Simulation summary

Compound & Space group & Theory & Volume-normalized absorption cross section of a small nanosphere in water (400–700 nm) [μm²/μm³] & Volume-normalized absorption cross section of a small nanosphere in water (700–1350 nm) [μm²/μm³] \\
\hline
K6InS4 & P63mc & r2SCAN+rVV10 & 3.2 & 9.1 \\
ScFe3B2 & P6/mmm & r2SCAN & 17 & 4.3 \\
rhombohedral ZnInP & R$\bar{3}$m, #166 & r2SCAN & 11 & 2.6 \\
hexagonal Sr$_3$Cu$_2$Zn$_4$ & P$\bar{6}$m2, #187 & r2SCAN & 29 & 6.7 \\
rhombohedral Sc$_4$AgAu$_3$ & R$\bar{3}$m, #166 & r2SCAN & 26 & 9.5 \\
tetragonal Sc$_5$Pd$_4$Cu & P4/mmm, #123 & r2SCAN & 31 & 6.0 \\
Sr2In5Ga3 & P-4m2 & r2SCAN & 10 & 4.4 \\
tetragonal La$_2$Rh$_5$InSi$_2$ & P4/mbm, #127 & r2SCAN & 15 & 6.0 \\
tetragonal PdPtCu$_6$ & P4/mmm, #123 & r2SCAN & 19 & 4.7 \\
rhombohedral Sc$_2$HfC$_2$ & R$\bar{3}$m, #166 & r2SCAN & 17 & 9.3 \\
orthorhombic Dy$_3$Ag$_4$Sn$_4$ & Immm, #71 & r2SCAN & 11 & 5.0 \\
AgNi2S3 & P-3m1 & r2SCAN & 16 & 4.0 \\